{"formula": "LiAlS2", "sg": "Pmc2_1", "xc": "r2SCAN meta-GGA", "ΔEf [eV/atom]": -1.47}